DFT results

Within HSE06, the (001) surface of ZnGaAlTe4 [I-4] (ending in half a plane of Ga over 2 Te, from the bulk band edges) is found to have a surface ionization energy of 5.40 eV. Hf2PtNi [P21/m] was studied in r²SCAN, where its enthalpy of formation equals -0.88 eV/atom. A neutral Nb vacancy (site 2 of 3) in Nb10Ge7 [P-31m] (34-atom cell, Ge-rich) was studied in SOGGA (remark: doubtful: it includes the strain energy of another functional's geometry), where its formation energy equals 1.47 eV. A F-for-O substitution in triclinic MgMoO4·H2O [P-1, #2] (crystallographic site 2i, (x, y, z) = (0.14, 0.63, 0.83)) was studied in r2SCAN with HSE06 band edges, where its zero-phonon line for hole capture in charge state 0 equals 4.00 eV, its lattice relaxation energy for hole capture by the 0 charge state equals 1.39 eV, its mean phonon energy ħω for hole capture at q = 0 equals 81 meV, its Huang–Rhys factor (lower bound) for hole capture in the 0 charge state equals 17.1, its crossing-point barrier for nonradiative multiphonon hole capture by the center in charge state 0 equals 1.21 eV and its emission peak energy for radiative hole capture in charge state 0 equals 2.60 eV. amorphous Si48B30Al14Sr8 oxide was studied in r2SCAN+rVV10 (remark: a learned potential made the glass), where its optical dielectric constant equals 2.31 and its static dielectric constant equals 4.88. rhombohedral ZnPdRu2Sc4 [R-3m, #166] was studied in r²SCAN, where its first-neighbor distance r(Sc–Ru) equals 2.79 Å, its first-neighbor distance r(Sc–Pd) equals 2.80 Å and its first-neighbor distance r(Sc–Zn) equals 2.81 Å. trigonal Nb2NiO6 [P321, #150] was studied in r2SCAN+U, where its ab-plane hole mass equals 5.5 m_0 and its m_h* (∥ c) equals 4.1 m_0. Within r2SCAN+rVV10, monoclinic La8As4Se3 [C2/m, #12] is found to have an electron count per formula unit in the interstitial region of 0.19. monoclinic CrB2F8 [C2/c, #15] (temp. 300 K) was studied in r2SCAN+U, where its median heat-carrier MFP equals 3.7 nm, its κ-weighted median phonon speed equals 1.9 km/s and its thermal-conductivity-weighted median phonon lifetime equals 1.8 ps. Within r2SCAN+rVV10, hexagonal ErCsS2 [P6_3/mmc, #194] is found to have an avg. Bader vol. (Cs) of 34.2 Å^3, an avg. Bader vol. (Er) of 15.0 Å^3 and an avg. Bader vol. (S) of 31.1 Å^3. Within GGA-PBEsol, the (110) face of cubic ZnPdRhFe [F-43m, #216] (thickness t = 4.2 Å) is found to have a calculated VBM–CBM gap of 0.00 eV. Al4B6O15 [R3] was studied in HSE06, where its calculated VBM–CBM gap equals 7.77 eV. rhombohedral Cr7Nb6 [R-3m, #166] was studied in r²SCAN, where its total magnetic moment per atom equals 0.02 Bohr magnetons per atom. Se substituting for Si at the NiSi(101)/Si(111) interface (1.95×10¹⁴ atoms/cm²) was studied in HSE06 (remark: an idealized interface; the same calculation in r2SCAN failed its lab check), where its electron injection barrier at the contact equals 0.42 eV and its Schottky barrier height to p-type material, φ_Bp equals 0.74 eV. orthorhombic PdBa3P4 [Immm, #71] was studied in r2SCAN+rVV10, where its avg. Bader vol. (Ba) equals 28.4 Å^3, its avg. Bader vol. (Pd) equals 23.6 Å^3 and its avg. Bader vol. (P) equals 27.3 Å^3. Within r2SCAN+rVV10, monoclinic C4H10N2O10Zn [C2/c, #15] is found to have a valence-band separation E_v1 − E_v2 of 0.00 eV. Within LDA, monoclinic C2H4N2O2 [P2_1/c, #14] (external pressure of 1.5 GPa) is found to have an orientationally averaged effective hole mass (harmonic average) of 2.508 m_0. tetragonal In5IrLa [P4/mmm, #123] was studied in r²SCAN, where its temperature derivative of thermal pressure in the a direction at 300 K equals 2.9 MPa/K, its thermal pressure coefficient along the b axis at 300 K equals 2.9 MPa/K and its temperature derivative of thermal pressure in the c direction at 300 K equals 2.8 MPa/K. La2PdGa7 [P4mm] was studied in r²SCAN, where its maximum ρλ over the transport axes equals 57.8 ×10⁻¹⁶ Ω m². tetragonal Be3Mn [P-4m2, #115] was studied in r²SCAN, where its enthalpy of formation equals -0.15 eV/atom. A F-for-Se substitution in monoclinic Na3SiSe4 [P2_1/c, #14] (4e position (0.34, 0.23, 0.44), grown under conditions most conducive to this defect) was studied in r2SCAN+rVV10 with HSE06 band edges (remark: further charges may be stable), where its E_form at the VBM (q = +1) equals -0.07 eV. The (10-12) surface of EuAuAs [P63/mmc] (ending in AuAs over 2 Eu) was studied in r²SCAN, where its workfunction equals 3.58 eV. Within r2SCAN + SOC, holes in YbZnSn [P63mc] (remark: The undoped crystal's own electrons and holes change the coefficient by 10 μV/K or more up to 10²¹ per cm³ at 300 K, up to 10²¹ at 600 K and up to 10²¹ at 900 K, and the second set's often at heavier doping and lower temperature too. Those values, of which some even have their sign reversed, hang on the overlap, and on giving electrons and holes the same relaxation time. r2SCAN can close a real gap) is found to have an absolute Seebeck coefficient S(T = 300 K) at doping level N = 1e+18 cm⁻³ of -58 μV/K, an absolute Seebeck coefficient S(T = 300 K) at doping level N = 1e+19 cm⁻³ of -58 μV/K, an absolute Seebeck coefficient S(T = 300 K) at doping level N = 1e+20 cm⁻³ of -59 μV/K and an absolute Seebeck coefficient S(T = 300 K) at doping level N = 1e+21 cm⁻³ of -68 μV/K. rhombohedral GaInAsP [R3m, #160] was studied in r2SCAN+rVV10, where its C11 equals 124 GPa, its C12 equals 41.9 GPa, its C13 equals 38.8 GPa, its C33 equals 147 GPa, its C44 equals 34.3 GPa and its C14 equals -11.1 GPa.